[r2SCAN+rVV10] K8BaSe6 (I-42m): electrons per atom (filled shells, K 3p) = 6.0, band centre from the Fermi level (filled shells, K 3p) = -13.56 eV, electrons per atom (filled shells, Ba 5p) = 6.0, band centre from the Fermi level (filled shells, Ba 5p) = -12.31 eV, electrons per atom (filled shells, Se 4p) = 5.2, band centre from the Fermi level (filled shells, Se 4p) = -0.88 eV